DFT results

Task: estimate the r2SCAN+U result for MgNi2O3 (P-3m1).
Answer: E_hull 11 meV/atom and ρ_calc 5.71 g/cc

Task: estimate the SevenNet-0 (machine-learned potential) result for Tl4H3F (I4/mmm) (on the lattice of K4H3F) (remark: without LO-TO splitting).
Answer: highest-frequency Γ mode without LO–TO splitting 210 cm⁻¹